DFT results

Ga$_{3}$AlBAs$_{5}$ (space group R3m) (on the lattice of Ga3AlBP5) was studied in PBEsol, where its shear modulus (Hill average) equals 47.47 GPa, its Young's modulus (Hill average) equals 126.7 GPa, its elastic constant C11 equals 192.4 GPa, its elastic constant C12 equals 87.93 GPa and its elastic constant C13 equals 87.28 GPa. In$_{5}$GaAl$_{2}$O$_{12}$ (space group P1) was studied in PBEsol, where its shear modulus (Hill average) equals 72.44 GPa, its Young's modulus (Hill average) equals 190.6 GPa, its highest zone-centre vibration of the computed cell equals 690.4 cm⁻¹, its energy of mixing from In3AlO6 and Ga3AlO6 in the R-3 structure equals 13.43 meV/atom, its Poisson's ratio (Hill average) equals 0.316 and its longitudinal speed of sound in a polycrystal equals 6.471 km/s. Within r2SCAN, Ga$_{2}$AlBSb$_{4}$ (space group P$\bar{4}$2m) is found to have a shear modulus (Hill average) of 40.57 GPa, a Young's modulus (Hill average) of 100.1 GPa, an elastic constant C11 of 104.8 GPa, an elastic constant C12 of 43.08 GPa and an elastic constant C13 of 42.37 GPa. antifluorite Na2Se (space group Fm-3m) was studied in LDA, where its shear modulus (Hill average) equals 16.61 GPa, its Young's modulus (Hill average) equals 41.81 GPa, its elastic constant C11 equals 50.60 GPa, its elastic constant C12 equals 17.93 GPa, its elastic constant C44 equals 16.81 GPa and its Poisson's ratio (Hill average) equals 0.258. Within PET-MAD-S 1.6 (machine-learned potential), CaMgAu$_{2}$ (space group P4/mmm) is found to have a shear modulus (Hill average) of 25.65 GPa, a Young's modulus (Hill average) of 68.04 GPa, an elastic constant C11 of 83.64 GPa, an elastic constant C12 of 52.72 GPa, an elastic constant C13 of 54.32 GPa and an elastic constant C33 of 101.4 GPa. Within PBEsol+D3, Cs$_{2}$SbO$_{3}$F (space group I4mm) is found to have a shear modulus (Hill average) of 24.54 GPa, a Young's modulus (Hill average) of 64.48 GPa, an elastic constant C11 of 136.0 GPa, an elastic constant C12 of 46.44 GPa and an elastic constant C13 of 30.66 GPa. Within PBEsol, Ag2Ga2SeTe3 (space group C2) is found to have a shear modulus (Hill average) of 18.18 GPa, a Young's modulus (Hill average) of 48.78 GPa, a highest zone-centre vibration of the computed cell of 219.2 cm⁻¹, a Poisson's ratio (Hill average) of 0.342, a longitudinal speed of sound in a polycrystal of 3.556 km/s and a transverse speed of sound in a polycrystal of 1.744 km/s. BeCdSi2As4 (space group I-4) was studied in PET-MAD-S 1.6+D3(BJ) (machine-learned potential), where its shear modulus (Hill average) equals 43.72 GPa, its Young's modulus (Hill average) equals 109.5 GPa, its elastic constant C11 equals 113.2 GPa, its elastic constant C12 equals 54.24 GPa, its elastic constant C13 equals 53.81 GPa and its elastic constant C33 equals 112.2 GPa. TiSiC$_{2}$ (space group P$\bar{4}$m2) was studied in MACE-MPA-0 (machine-learned potential), where its shear modulus (Hill average) equals 60.35 GPa, its Young's modulus (Hill average) equals 161.7 GPa, its elastic constant C11 equals 293.9 GPa, its elastic constant C12 equals 62.41 GPa, its elastic constant C13 equals 140.5 GPa and its elastic constant C33 equals 245.3 GPa. Within MACE-MPA-0 (machine-learned potential), AlGa$_{3}$N$_{2}$Sb$_{2}$ (space group P3m1) is found to have a shear modulus (Hill average) of 12.66 GPa, a Young's modulus (Hill average) of 35.30 GPa, an elastic constant C11 of 111.9 GPa, an elastic constant C12 of 54.20 GPa, an elastic constant C13 of 21.52 GPa and an elastic constant C33 of 90.96 GPa. Within MACE-MPA-0 (machine-learned potential), PbHg$_{3}$S$_{4}$ (space group I$\bar{4}$2m) is found to have a shear modulus (Hill average) of 2.70 GPa, a Young's modulus (Hill average) of 7.92 GPa, an elastic constant C11 of 46.54 GPa, an elastic constant C12 of 35.55 GPa, an elastic constant C13 of 35.09 GPa and an elastic constant C33 of 43.44 GPa. BaAuZn (space group Cmcm) was studied in PET-OMAD-S (machine-learned potential), where its shear modulus (Hill average) equals 14.68 GPa, its Young's modulus (Hill average) equals 39.66 GPa, its highest zone-centre vibration of the computed cell equals 158.4 cm⁻¹, its Poisson's ratio (Hill average) equals 0.351, its longitudinal speed of sound in a polycrystal equals 2.793 km/s and its transverse speed of sound in a polycrystal equals 1.339 km/s. Within PET-MAD-S 1.6 (machine-learned potential), Zn$_{2}$Cd$_{4}$Te$_{5}$Se (space group Cm) is found to have a shear modulus (Hill average) of 14.99 GPa, a Young's modulus (Hill average) of 40.18 GPa, a highest zone-centre vibration of the computed cell of 198.0 cm⁻¹, an energy of mixing from Cd6Te5Se and Zn6Te5Se in the Cm structure of 7.170 meV/atom, a Poisson's ratio (Hill average) of 0.340 and a longitudinal speed of sound in a polycrystal of 3.307 km/s. Within r2SCAN, Mg$_{6}$O$_{5}$Se (space group C2/m) is found to have a shear modulus (Hill average) of 72.78 GPa, a Young's modulus (Hill average) of 183.8 GPa, a Poisson's ratio (Hill average) of 0.263, a longitudinal speed of sound in a polycrystal of 7.731 km/s and a transverse speed of sound in a polycrystal of 4.384 km/s. Within r2SCAN, Na$_{3}$AgAu$_{2}$F$_{6}$ (space group C2/m) is found to have a shear modulus (Hill average) of 11.01 GPa, a Young's modulus (Hill average) of 30.57 GPa, a highest zone-centre vibration of the computed cell of 503.9 cm⁻¹, a Poisson's ratio (Hill average) of 0.388, a longitudinal speed of sound in a polycrystal of 3.081 km/s and a transverse speed of sound in a polycrystal of 1.317 km/s. CaInFeF$_{6}$ (space group P312) was studied in SevenNet-l3i5 (machine-learned potential), where its shear modulus (Hill average) equals 9.23 GPa, its Young's modulus (Hill average) equals 24.85 GPa, its elastic constant C11 equals 57.21 GPa, its elastic constant C12 equals 37.38 GPa, its elastic constant C13 equals 16.02 GPa and its elastic constant C33 equals 24.96 GPa. PbCd$_{4}$Se$_{5}$ (space group I$\bar{4}$) was studied in PET-OMAD-S (machine-learned potential), where its shear modulus (Hill average) equals 3.73 GPa, its Young's modulus (Hill average) equals 10.90 GPa, its elastic constant C11 equals 53.82 GPa, its elastic constant C12 equals 43.47 GPa, its elastic constant C13 equals 43.97 GPa and its elastic constant C33 equals 55.98 GPa. Ta$_{3}$Ir$_{2}$ (space group P4/mmm) was studied in PET-OMAD-S (machine-learned potential), where its shear modulus (Hill average) equals 69.28 GPa, its Young's modulus (Hill average) equals 190.1 GPa, its elastic constant C11 equals 392.5 GPa, its elastic constant C12 equals 134.6 GPa, its elastic constant C13 equals 202.8 GPa and its elastic constant C33 equals 369.1 GPa. NaGeSb (space group R3m) was studied in PET-OMat-S (machine-learned potential), where its shear modulus (Hill average) equals 15.67 GPa, its Young's modulus (Hill average) equals 39.39 GPa, its elastic constant C11 equals 62.29 GPa, its elastic constant C12 equals 15.63 GPa, its elastic constant C13 equals 13.54 GPa and its elastic constant C33 equals 39.38 GPa. TiPd$_{5}$Si (space group P4/mmm) was studied in PET-OMat-S (machine-learned potential), where its shear modulus (Hill average) equals 72.00 GPa, its Young's modulus (Hill average) equals 189.4 GPa, its elastic constant C11 equals 238.0 GPa, its elastic constant C12 equals 140.0 GPa, its elastic constant C13 equals 129.4 GPa and its elastic constant C33 equals 262.0 GPa. TiIrSi$_{2}$ (space group Pmc2$_{1}$) was studied in PET-OMat-S (machine-learned potential), where its shear modulus (Hill average) equals 53.64 GPa, its Young's modulus (Hill average) equals 145.9 GPa, its Poisson's ratio (Hill average) equals 0.360, its longitudinal speed of sound in a polycrystal equals 5.348 km/s, its transverse speed of sound in a polycrystal equals 2.503 km/s and its elastic Debye temperature equals 345.1 K. Within MACE-MPA-0 (machine-learned potential), Ba$_{2}$TiCuN (space group P4/mmm) is found to have a shear modulus (Hill average) of 21.28 GPa, a Young's modulus (Hill average) of 54.12 GPa, an elastic constant C11 of 73.77 GPa, an elastic constant C12 of 8.99 GPa, an elastic constant C13 of 14.97 GPa and an elastic constant C33 of 151.1 GPa. CdHg$_{2}$Zn$_{2}$Se$_{5}$ (space group Imm2) was studied in Stillinger-Weber (force field), where its shear modulus (Hill average) equals 24.30 GPa, its Young's modulus (Hill average) equals 63.89 GPa, its Poisson's ratio (Hill average) equals 0.315, its longitudinal speed of sound in a polycrystal equals 3.665 km/s, its transverse speed of sound in a polycrystal equals 1.905 km/s and its elastic Debye temperature equals 214.9 K. Within MACE-MPA-0+D3(BJ) (machine-learned potential), SrPtO$_{3}$ (space group Cmcm) is found to have a shear modulus (Hill average) of 62.69 GPa, a Young's modulus (Hill average) of 164.3 GPa, a Poisson's ratio (Hill average) of 0.310, a longitudinal speed of sound in a polycrystal of 5.097 km/s, a transverse speed of sound in a polycrystal of 2.674 km/s and an elastic Debye temperature of 383.4 K.